DFT results

| formula | space group | case | functional | calculated band-gap energy [eV] |
|---|---|---|---|---|
| CrNi₂ | I4/mmm, tetragonal | (001) face, 16.0 Å thick film | hybrid DFT (HSE06) | 0.00 |